First-principles data

According to PBE+U, Sb$_{2}$Cr$_{2}$O$_{7}$ (Fd-3m) has a unit-cell volume (88 atoms) of 1079 Å³.